Computed values

Formula & Symmetry & Functional & Remark & Result \\
\hline
Zr2CoRu & P4/mmm & DFT (r2SCAN) & - & CIE L* 75; CIELAB a* -1; CIELAB b* (+ yellow, − blue) -2; CIE 1976 a,b chroma 2 \\
trigonal Lu2WO6 & P321, #150 & DFT (r2SCAN) & - & magnetic moment per atom 0.00 Bohr magnetons per atom \\
tetragonal Sr5Al3F19 (101) & I4/m, #87 & DFT (r2SCAN) & perhaps lowered by a distortion & surface energy γ 0.59 J m-2 \\
C-type Gd2O3 & - & DFT (r2SCAN) & - & four-phonon (4ph) share of scattering among the phonons responsible for heat transport at room temperature from the Peierls–Boltzmann equation in r2SCAN 3.0 % \\